Task: estimate the r2SCAN result for ScAuAl2 (P4/mmm).
Answer: principal EFG component V_zz at the Sc site 0.38 ×10²¹ V/m², Sc quadrupolar asymmetry parameter η_Q 0.00, magnitude of the Sc quadrupole coupling constant 2.04 MHz, maximum scandium nuclear quadrupole resonance (NQR) frequency 0.437 MHz, principal EFG component V_zz at the Al site 1.86 ×10²¹ V/m² and Al quadrupolar asymmetry parameter η_Q 0.89

Q: What does r2SCAN give for Cu3Zn3Ga (Cmmm)?
A: The Cu-3d N(E_F) per eV per Cu atom is 0.075, the Zn-3d N(E_F) per eV per Zn atom is 0.007, the Ga-4s N(E_F) per eV per Ga atom is 0.060 and the Ga-4p N(E_F) per eV per Ga atom is 0.40.

Q: What does r2SCAN give for V4Ga2N (I41/amd)?
A: The mean net atomic charge of V from Bader analysis is 0.87 e, the mean net atomic charge of Ga from Bader analysis is -0.81 e and the mean net atomic charge of N from Bader analysis is -1.84 e.

Task: estimate the r2SCAN+rVV10 result for Hf3Po2 (I4/mmm).
Answer: total DOS at the Fermi energy calculated with SOC 0.55 per eV per atom

Task: estimate the r2SCAN result for CuScS2 (C2/m).
Answer: electron effective mass in a direction tilted 9 degrees from the c axis 0.75 m_0, electron effective mass along the b axis 0.95 m_0 and effective electron mass at 9° to the a* axis 3.0 m_0

Q: What does r2SCAN+rVV10 give for the aluminum(100)/1L-MoTe2 contact?
A: The ideal work of separation (unrelaxed) is 0.423 J m-2, the vertical distance between the monolayer and the surface is 3.256 Å, the WF of the contact is 4.400 eV and the vacuum level shift on adding the 2D layer is -0.036 eV.

Q: What does r2SCAN give for CaCu2Ga2 (P4/nmm)?
A: The abs. cross section per particle volume (small sphere in water, 400–700 nm) is 28 μm²/μm³ and the abs. cross section per particle volume (small sphere in water, 700–1350 nm) is 3.7 μm²/μm³.

Q: What does r2SCAN give for InSn3 (P21/m)?
A: The bare conduction-electron plasma energy E_p is 6.43 eV, the minimum Drude plasma frequency over polarization directions is 5.66 eV, the lowest plasmon energy is 12.57 eV, the LSPR quality factor −ε′/ε″ (λ = 633 nm) is 1.2, the absorptance averaged over the solar spectrum in the opaque limit is 18 % and the visible light transmittance of a 10 nm film is 12 %.

Task: estimate the r2SCAN+rVV10 result for Pt3Ge2(001) [Pnma]/lithium phosphide (10-10) [P63/mmc].
Answer: minimum interfacial distance 2.30 Å and interfacial dipole 2.21 eV

Q: What does r2SCAN+rVV10 give for NaAgHgCl4 (Imma)?
A: The calculated E_g^dir is 1.34 eV and the calculated E_gap with SO coupling is 1.30 eV.

Q: What does r2SCAN give for LiAg3In (R-3m)?
A: The net spin moment is 0.00 μ_B/atom.

Q: What does r2SCAN give for YCo2GeN (Cmcm)?
A: The DOS at E_F is 0.47 per eV per atom.

Task: estimate the r2SCAN with HSE06 band edges result for lanthanum incorporated on the barium sublattice in dolomite-type barium titanium borate (remark: further charges may be stable; The perfect crystal gains by a distortion that a defect or a carrier set off in another calculation, so it is probably unstable at 0 K, and these numbers are for the undistorted form).
Answer: zero-phonon line energy E_ZPL for capture of a hole by the defect with charge 0 3.34 eV, Franck–Condon relaxation energy on hole trapping by the 0 charge state 0.94 eV, average phonon energy ⟨ħω⟩ for hole trapping at a defect of charge 0 95 meV, ΔE_b (classical, nonradiative hole capture, q = 0) 1.55 eV, PL peak position for radiative hole capture by the 0 charge state 2.41 eV and spectral width of the emission at T = 300 K (h⁺ capture, initial q = 0) 0.72 eV

Q: What does r2SCAN give for IrPTe (Pbca)?
A: The bulk modulus is 158 GPa.

Q: What does r2SCAN give for MnPt5Cu2 (I4/mmm)?
A: The magnitude of the Cu quadrupole coupling constant is 2.53 MHz and the maximum copper nuclear quadrupole resonance (NQR) frequency is 1.26 MHz.

Task: estimate the r2SCAN with HSE06 band edges result for copper incorporated on the zirconium sublattice in ferroelectric orthorhombic zirconia (in the growth that favours it most) (remark: further charges may be stable).
Answer: formation energy E_f of the defect with charge +1 for a Fermi level at the top of the valence band 2.26 eV, formation energy E_f of the defect with charge -1 for a Fermi level at the top of the valence band 4.56 eV, formation energy E_f of the defect with charge -2 for a Fermi level at the top of the valence band 6.47 eV and formation energy E_f of the defect with charge -3 for a Fermi level at the top of the valence band 10.18 eV

Task: estimate the vdW-DF3-opt2 result for InB2N3 (P63/m) (remark: doubtful: it includes the strain energy of another functional's geometry).
Answer: E_form -0.63 eV atom⁻¹

Q: What does HSE06 + spin-orbit coupling give for the zinc selenide–Mg0.5625Zn0.4375S heterointerface, pseudomorphic on GaAs(001)?
A: The conduction band offset (Mg0.5625Zn0.4375S relative to ZnSe) is 0.386 eV, the valence band offset (ZnSe relative to Mg0.5625Zn0.4375S) is 1.075 eV, the calculated E_g(ZnSe) is 2.318 eV and the calculated E_g(Mg0.5625Zn0.4375S) is 3.779 eV.

Task: estimate the r2SCAN+rVV10 result for LiIn2NpCl6 (C2/m).
Answer: m_e* 2.00 m_0

Q: What does r2SCAN+rVV10 with HSE06 band edges give for a mercury self-interstitial in silver tetraiodomercurate (Ag2HgI4) (P-42m) (remark: further charges may be stable)?
A: The (2+/0) transition level above the valence band is 0.96 eV and the (2+/0) transition level below the conduction band is 1.06 eV.

Task: estimate the r2SCAN result for MgZr3Rh4 (R-3m).
Answer: imaginary dielectric function ε_2 (interband only) at 3 eV 14 and imaginary dielectric function ε_2 (interband only) at 5 eV 12

Task: estimate the r2SCAN+U+rVV10 result for Fe(CO3)(O2) (P1).
Answer: bulk modulus 64 GPa

Task: estimate the r2SCAN+rVV10 with HSE06 band edges result for antisite antimony on the aluminum sublattice in ordered In0.2Al0.8Sb (Imm2) (site 4d at 0 0.2 0.0) (remark: further charges may be stable).
Answer: luminescence band width at 300 K for capture of an electron by the defect with charge +1 0.18 eV

Task: estimate the r2SCAN result for a (100)-oriented L12 FeNi3 surface (Pm-3m).
Answer: γ_surf 2.61 J m-2

Q: What does r2SCAN give for Y2CoIr3 (R-3m)?
A: The Y-4d N(E_F) per eV per Y atom is 0.28, the Co-3d N(E_F) per eV per Co atom is 0.84 and the Ir-5d N(E_F) per eV per Ir atom is 0.46.

Task: estimate the LDA result for Mg4LaAg (P4/mmm) (on the lattice of Mg4ScAg).
Answer: density of states within about 0.2 eV of the Fermi energy 0.570 states/eV per atom

Task: estimate the r2SCAN+DMFT at 600 K result for Tl2Ru2O7 (Fd-3m) (double counting: following, bands: r2scan, kelvin: 600).
Answer: sensitivity of the electrical resistivity to a factor-of-ten decrease in the assumed scattering rate 10 %, DMFT power factor in the paramagnetic state at 600 K 0.6 μW/(cm K²) and paramagnetic DMFT electronic thermal conductivity at 600 K 4.4 W/m·K

Task: estimate the r2SCAN+rVV10 result for ZnBeTe2 (P-4m2) (at 600 K).
Answer: a-axis lattice thermal conductivity of a single 100 nm grain 5.9 W/m·K, intragrain lattice thermal conductivity along b for a grain size of 100 nm 5.9 W/m·K and lattice contribution to the thermal conductivity along c within one grain of size 100 nm 4.4 W/m·K

Task: estimate the PBEsol+SOC result for Y2TiCoSi2 (P-4m2).
Answer: net spin moment 0.16 μ_B/atom

Task: estimate the SCAN+rVV10 result for ScPtCuZn (F-43m).
Answer: density of states within about 0.2 eV of the Fermi energy 0.458 states/eV per atom and avg. Fermi velocity v_F 6.880 10⁵ m/s

Q: What does MS2 give for Cs2KVBr6 (Fm-3m) (on the lattice of Cs2KVCl6)?
A: The net spin moment is 0.20 μ_B/atom.

Q: What does r2SCAN with HSE06 band edges give for the a-Al2O3–Ir3Cd interface (remark: a learned potential made the glass; doubtful)?
A: The hole Schottky barrier is 4.012 eV.